Simulation summary

Task: estimate the r2SCAN+SOC result for Hf2ZnAl (P4/mmm).
Answer: ΔH<sub>f</sub> -0.3 eV per atom

Q: What does MACE-MPA-0 (machine-learned potential) give for Hf3Nb5Ru4 (I4/mmm)?
A: The ΔH<sub>f</sub> is -0.3 eV per atom.

Task: estimate the GGA-PBEsol result for Ti<sub>3</sub>Cr<sub>2</sub> (I4/mmm).
Answer: ΔH<sub>f</sub> 0.1 eV per atom

Q: What does r2SCAN+rVV10 give for Rb3InS3 (C2/m)?
A: The ΔH<sub>f</sub> is -1.3 eV per atom.

Q: What does r2SCAN meta-GGA give for TiNb<sub>4</sub>Mo (P-3m1)?
A: The ΔH<sub>f</sub> is 0.0 eV per atom.

Task: estimate the r2SCAN meta-GGA result for Zr3Ni2PdZn3 (P-62m).
Answer: ΔH<sub>f</sub> -0.5 eV per atom

Task: estimate the r2SCAN meta-GGA result for LaCe<sub>2</sub>Y<sub>3</sub>S<sub>6</sub> (C2/m).
Answer: ΔH<sub>f</sub> -2.3 eV per atom

Q: What does r2SCAN+U give for Ni2MnFe3(PO4)6 (R3)?
A: The ΔH<sub>f</sub> is -2.1 eV per atom.

Q: What does r2SCAN+rVV10 give for Sc<sub>2</sub>HfTe<sub>4</sub> (C2/m)?
A: The ΔH<sub>f</sub> is -1.2 eV per atom.

Q: What does r2SCAN+rVV10 give for Sc7In3S12 (C2/c)?
A: The ΔH<sub>f</sub> is -1.8 eV per atom.

Task: estimate the r2SCAN meta-GGA result for Ba<sub>3</sub>Pd<sub>2</sub>Au<sub>3</sub> (Cmcm).
Answer: ΔH<sub>f</sub> -0.7 eV per atom

Q: What does r2SCAN meta-GGA give for Pd<sub>4</sub>AuIn (C2/m)?
A: The ΔH<sub>f</sub> is -0.4 eV per atom.

Task: estimate the r2SCAN+rVV10 result for BaLaMnTe<sub>4</sub> (P2<sub>1</sub>/m).
Answer: ΔH<sub>f</sub> -1.4 eV per atom

Task: estimate the r2SCAN meta-GGA result for Ti4Fe2Ga5 (P2/m).
Answer: ΔH<sub>f</sub> -0.3 eV per atom

Task: estimate the r2SCAN meta-GGA result for SrPdCuIn (R3m).
Answer: ΔH<sub>f</sub> -0.5 eV per atom

Q: What does r2SCAN+D3(BJ)-ATM give for Pt<sub>5</sub>PdCu<sub>6</sub> (P2/m)?
A: The ΔH<sub>f</sub> is -0.1 eV per atom.